Simulation summary

r²SCAN+U run on ludwigite Ni2MnO2(BO3) finished: hole mass (along c) = 3.0 m_e, hole mass (along b) = 7.1 m_e
r²SCAN+U run on MnFe2(PO4)3 [No. 6] finished: hole mass (along b) = 0.65 m_e, hole mass (along a) = 5.8 m_e
r2SCAN run on CuCdVO4 [No. 63] finished: hole mass (along b) = 1.6 m_e, hole mass (along c) = 1.7 m_e, hole mass (along a) = 4.0 m_e
r2SCAN run on trigonal potassium lithium sulfate finished: hole mass (in the ab plane) = 9.6 m_e, hole mass (along c) = 2.4 m_e
r²SCAN+U run on iron oxyfluoride (FeOF) [No. 92] finished: hole mass (in the ab plane) = 6.8 m_e, hole mass (along c) = 1.4 m_e
r²SCAN+U run on LiZn2Mn3O8 [C2/m] finished: hole mass (at 12° from the normal to the bc plane) = 1.0 m_e, hole mass (along b) = 2.8 m_e, hole mass (at 12° from c) = 3.4 m_e
r²SCAN+rVV10 run on BaMgZn2Br8 [P-3] finished: hole mass (in the ab plane) = 1.8 m_e, hole mass (along c) = 4.1 m_e
r²SCAN+rVV10 run on PtGeO4 [No. 12] finished: hole mass (at 14° from c) = 0.98 m_e, hole mass (at 14° from the normal to the bc plane) = 3.6 m_e, hole mass (along b) = 9.5 m_e
r²SCAN+rVV10 run on C20H14Br2 [P21/c] finished: hole mass (at 4° from a) = 1.3 m_e, hole mass (at 4° from the normal to the ab plane) = 7.1 m_e, hole mass (along b) = 7.5 m_e
r²SCAN+U run on CsCo(SO4)2 [No. 2] finished: hole mass (at 14° from a) = 5.2 m_e, hole mass (at 7° from the normal to the ab plane) = 13 m_e, hole mass (at 13° from the normal to the ac plane) = 23 m_e
r²SCAN+rVV10 run on (C6H18N2)Cl2 [No. 2] finished: hole mass (at 8° from [1−10]) = 5.7 m_e, hole mass (at 19° from [01−1]) = 7.6 m_e, hole mass (at 21° from [111]) = 41 m_e
r2SCAN run on Sr2Cu3O4Br2 [I4/mmm] finished: hole mass (in the ab plane) = 0.94 m_e